crystal  symmetry  expt.  functional  result
marcasite ruthenium diphosphide  -  density = 6.256 g/cm³ (loellingite, 298 K)  r²SCAN  mass per unit volume 6.19 g/cc; energy relative to competing phases -76 meV atom⁻¹; energy of cohesion 5.05 eV/atom
intermetallic Li<sub>3</sub>Ni<sub>2</sub>Ga<sub>3</sub>  Pn-3m  -  r²SCAN  mass per unit volume 5.81 g/cc; energy relative to competing phases 19 meV atom⁻¹; energy of cohesion 3.17 eV/atom; DOS at the Fermi level 0.34 per eV per atom
CsH<sub>4</sub> (cesium hydride)  P6<sub>3</sub>/m  -  r²SCAN  mass per unit volume 1.55 g/cc; energy relative to competing phases 28 meV atom⁻¹; energy of cohesion 2.08 eV/atom
NaPF<sub>6</sub> (sodium hexafluorophosphate)  P6<sub>3</sub>22  NaPF6 (cubic, Fm-3m): density = 2.505 g/cm³  GGA-PBEsol  mass per unit volume 2.13 g/cc
SnSiS<sub>3</sub>  Pnma  -  r2SCAN+rVV10  mass per unit volume 3.32 g/cc; energy relative to competing phases 47 meV atom⁻¹; energy of cohesion 4.12 eV/atom
LiMn<sub>3</sub>O<sub>6</sub> (lithium manganese oxide)  Immm  -  r²SCAN  mass per unit volume 4.87 g/cc; energy relative to competing phases 89 meV atom⁻¹; energy of cohesion 4.85 eV/atom
K<sub>2</sub>NaBP<sub>2</sub>  Immm  -  r²SCAN  mass per unit volume 1.74 g/cc; energy relative to competing phases 40 meV atom⁻¹; energy of cohesion 3.12 eV/atom
RbMnBr<sub>3</sub> (rubidium manganese tribromide)  Pm-3m  RbMnBr3 (CsNiCl3 type, P63/mmc): density = 4 g/cm³ (X-ray diffraction)  r²SCAN  mass per unit volume 4.16 g/cc; energy relative to competing phases 22 meV atom⁻¹; energy of cohesion 3.14 eV/atom
TlF (thallous fluoride)  P-42<sub>1</sub>m  TlF (Pbcm): density = 8.23 g/cm³ (277 K), cohesive energy = 582 kJ/mol (heats of formation)  r2SCAN+rVV10  mass per unit volume 9.11 g/cc; energy of cohesion 3.51 eV/atom
intermetallic SrAu<sub>2</sub>Ga<sub>2</sub>  I4/mmm  -  r²SCAN  mass per unit volume 9.58 g/cc; energy relative to competing phases 31 meV atom⁻¹; energy of cohesion 3.47 eV/atom; DOS at the Fermi level 0.47 per eV per atom
Ru<sub>3</sub>RhGe<sub>4</sub> (ruthenium rhodium germanide)  R3  -  r²SCAN  mass per unit volume 10.04 g/cc; energy of cohesion 5.27 eV/atom; DOS at the Fermi level 0.365 per eV per atom
Li<sub>3</sub>Fe<sub>2</sub>InO<sub>6</sub> (lithium iron indium oxide)  C2/m  -  r2SCAN+U  mass per unit volume 4.87 g/cc; energy relative to competing phases 43 meV atom⁻¹